Ba₂F₂Fe₂OSe₂ [I4/mmm, #139]; r2SCAN meta-GGA (remark: without LO-TO splitting); highest-frequency Γ mode without LO–TO splitting 337 cm⁻¹
copper zirconium molybdenum nitride (CuZr₂MoN₄) [P321, #150]; r2SCAN meta-GGA; average volume per atom 12.8 Å³ per atom
calcium indium chloride (CaInCl₃) [Cmcm, #63]; DFT (PBEsol); bulk modulus B0 23 GPa
chromium cobalt fluoride (CrCoF₆) [R3̄, #148]; DFT (PBEsol) (remark: without LO-TO splitting); highest-frequency Γ mode without LO–TO splitting 541 cm⁻¹
Hf2MnSi2 [C2/m]; r2SCAN meta-GGA; electronic density of states at the Fermi level N(EF) 0.53 per eV per atom
baddeleyite (zirconium dioxide), pair made of Ca replacing Zr and Ta replacing Zr (Ca_Zr–Ta_Zr); r2SCAN meta-GGA (remark: the host may rearrange around Ca_Zr–Ta_Zr(+1)); (+1/−1) charge transition level above the VBM 0.33 eV
FO₆PaSe₂ [C2/c, #15]; r2SCAN meta-GGA; me* along a 13 m_e; electron effective mass along b 28 m_e; effective electron mass along c* 43 m_e
Sr₂Cu₃Ga₂ intermetallic [C2/m, #12]; r2SCAN meta-GGA; Fermi-level DOS projected onto Sr 4d orbitals (per eV per Sr atom) 0.64; Fermi-level DOS projected onto Cu 3d orbitals (per eV per Cu atom) 0.12; Fermi-level DOS projected onto Ga 4s orbitals (per eV per Ga atom) 0.024; Fermi-level DOS projected onto Ga 4p orbitals (per eV per Ga atom) 0.68